DFT results

potassium phosphide K₂P₃ (#69) by an optimally tuned hybrid (PBE-based) => computed direct–fundamental bandgap difference (optimally tuned hybrid functional) 0.00 eV, optimally tuned short-range exact-exchange fraction 35.0 %, quadratic spread of the Wannier function used to tune the functional 8.15 Å²
AlBN₂ (#156) by GLLB-SC => harmonic mean of the directional hole effective masses 0.831 m0
ordered Sr₂AlTa₀.₅Nb₀.₅O₆ (#139) by MACE-MPA-0 (machine-learned potential) => mean atomic volume 12.5 A^3/atom
MnSe (Fm-3m) by PBEsol (remark: not the ground state) => DOS within ~0.2 eV of E_F 0.595 states/eV per atom, mean Fermi speed 5.744 10⁵ m/s, spin polarization near the Fermi level -24.37 %, largest local spin magnetic moment μ_spin 3.877 μ_B
calcium lead nitride Ca₃PbN (#221) by r²SCAN => magnetization M 0.09 μ_B/atom
ordered Sn₀.₆Si₀.₂Ge₀.₂ (#6) by PET-OMat-S (machine-learned potential) => modulus of rigidity (Hill average) 27.02 GPa, aggregate Young's modulus Y (VRH) 67.22 GPa, largest normal-mode wavenumber at the simulation cell's Brillouin-zone center 347.4 1/cm, formation energy referenced to the Cm phases of Sn₃Ge₂ and Sn₃Si₂ 2.685 meV atom⁻¹, Poisson's ratio from the Hill-averaged bulk and shear moduli 0.244, Vickers hardness (empirical model) 4.081 GPa
sodium manganese phosphide NaMnP (#129) by r²SCAN => crystal density 3.22 g cm⁻³, formation energy with respect to competing phases -161 meV atom⁻¹, crystal binding energy relative to isolated atoms 3.28 eV per atom [experiment: density = 3.13 g/cm³ (Cu2Sb type, measured density)]
YPd₂Au intermetallic (#123) by r²SCAN => formation energy with respect to competing phases 10 meV atom⁻¹, density of states at the Fermi level 0.18 per eV per atom